DFT results

| formula | space group | case | method | remark | surface energy σ [J/m2] | experiment |
|---|---|---|---|---|---|---|
| La2Y3Ni2 | C2/m | (010) surface, ending in La2Y3Ni2 over La2Y3Ni2 | r2SCAN meta-GGA | - | 1.07 | - |
| (111)-oriented Heusler Fe<sub>2</sub>TiSi surface | - | no spin | r2SCAN meta-GGA | may be polar | 3.51 | - |
| (110)-oriented zincblende zinc telluride surface | - | 12.8 Å film | optB86b-vdW | doubtful: it includes the strain energy of another functional's geometry | 0.42 | surface energy 0.56 J/m² ((110) face, fracture energy, fracture experiments) |
| (20-1)-oriented monoclinic U<sub>2</sub>PdGa<sub>3</sub> surface | Cm | - | r2SCAN meta-GGA | - | 1.27 | - |
| (100)-oriented orthorhombic LiCaBi surface | Pnma | - | r2SCAN+rVV10 | - | 0.82 | - |
| (111)-oriented monoclinic C<sub>10</sub>H<sub>8</sub>O<sub>6</sub>Zn surface | C2/c | outermost layer H (out of HC<sub>2</sub>), subsurface H (out of H<sub>2</sub>C<sub>2</sub>), HC (out of ZnHCO<sub>3</sub>), H, H, HO, C, ZnO<sub>3</sub> (out of ZnHCO<sub>3</sub>), HC<sub>2</sub> (out of H<sub>2</sub>C<sub>2</sub>), 2 C (out of HC<sub>2</sub>) and HO<sub>2</sub> | r2SCAN+rVV10 | - | 0.25 | - |
| PtB | I4/mmm | (100) surface, 3.8 Å film | DFT-LDA | doubtful: it includes the strain energy of another functional's geometry | 2.32 | - |
| (013)-oriented orthorhombic Dy<sub>2</sub>TeSe<sub>2</sub> surface | Pnma | - | r2SCAN+rVV10 | - | 0.70 | - |
| (331)-oriented cubic Zr<sub>2</sub>ReIn surface | Fm-3m | - | r2SCAN meta-GGA | - | 1.67 | - |
| (110)-oriented cubic Ti<sub>3</sub>In surface | Fm-3m | 6.9 Å film | AM05 | doubtful: it includes the strain energy of another functional's geometry | 1.86 | - |
| (102)-oriented tetragonal Cu<sub>2</sub>RhSiTe<sub>4</sub> surface | I-42m | - | r2SCAN meta-GGA | - | 0.14 | - |
| Zn5Te4Se | P3m1 | (01-11) surface | r2SCAN+rVV10 | perhaps lowered by a distortion | 0.47 | - |
| (111)-oriented orthorhombic Sr<sub>3</sub>FeGaO<sub>6</sub> surface | Cmcm | - | r2SCAN+U | - | 0.92 | - |
| (101)-oriented orthorhombic TbRuB<sub>2</sub> surface | Pnma | outermost layer Tb<sub>2</sub>Ru, subsurface 2 B | r2SCAN meta-GGA | - | 1.77 | - |
| (110)-oriented tetragonal Ag<sub>3</sub>Cu<sub>7</sub> surface | P4/mmm | 6.0 Å film | EAM (force field) | - | 1.14 | - |
| (210)-oriented cubic Hf<sub>2</sub>TaOs surface | Fm-3m | - | r2SCAN meta-GGA | - | 2.10 | - |
| orthorhombic GeO<sub>2</sub> (germanium oxide) | Pna2<sub>1</sub> | (010) face, outermost layer O, subsurface Ge, O and O | r2SCAN meta-GGA | - | 1.60 | - |
| (101)-oriented orthorhombic MgAg<sub>6</sub>Al<sub>2</sub> surface | Immm | - | r2SCAN meta-GGA | - | 1.07 | - |
| (001)-oriented monoclinic Ba<sub>4</sub>Pt surface | P2/m | outermost layer Ba, subsurface Ba and Pt | r2SCAN+rVV10 | - | 0.32 | - |
| (101)-oriented tetragonal YNi<sub>2</sub>Ge<sub>2</sub> surface | I4/mmm | outermost layer half a layer of Y, subsurface Ni | r2SCAN meta-GGA | - | 1.60 | - |
| (100)-oriented monoclinic MnFe<sub>2</sub>Ni<sub>3</sub> surface | C2/m | 7.4 Å film | r2SCAN meta-GGA | - | 2.26 | - |
| (11-20)-oriented rhombohedral Cd<sub>4</sub>ZnSeTe<sub>4</sub> surface | R3m | 8.9 Å film | r2SCAN meta-GGA | - | 0.26 | - |
| SmNi₂B₂C(101) surface | I4/mmm | non-spin-polarized | r2SCAN meta-GGA | - | 2.01 | - |
| (010)-oriented monoclinic IrGeAs surface | P2<sub>1</sub>/c | - | r2SCAN meta-GGA | - | 1.62 | - |
| (011)-oriented monoclinic Ag<sub>2</sub>InGaTe<sub>2</sub>Se<sub>2</sub> surface | Pc | - | r2SCAN meta-GGA | may be polar | 0.32 | - |
| Hf4NiGa | P4/mcc | (221) surface, no spin | DFT (PBEsol) | - | 2.16 | - |
| (111)-oriented cubic SrTl<sub>3</sub> surface | Pm-3m | 11.3 Å film | vdW-DF3-opt1 | doubtful: it includes the strain energy of another functional's geometry | 0.56 | - |
| Cr3Ir7 | C2/m | (201) surface | r2SCAN meta-GGA | - | 3.15 | - |
| (101)-oriented tetragonal CuAlSnSe<sub>4</sub> surface | I-4 | - | r2SCAN+rVV10 | may be polar | 0.66 | - |
| α-AlF3 | R-3c | (10-14) surface | r2SCAN meta-GGA | - | 1.17 | - |
| Sm2WC2 | P42/mnm | (103) surface | r2SCAN meta-GGA | - | 1.76 | - |
| Li3PrSb2 | P-3m1 | (10-10) surface, 3.9 Å film | DFT (PBEsol) | - | 0.97 | - |